compound  symmetry  method  conduction-band effective mass [m₀]
VLi₃Se₄  P4̄3m  r2SCAN+rVV10  2.40